{"formula": "MnCo2Ga3 intermetallic", "sg": "P4/mmm", "xc": "r2SCAN, harmonic, at constant volume", "harmonic heat capacity at 298 K by r2SCAN [J/(mol K)]": 139.8}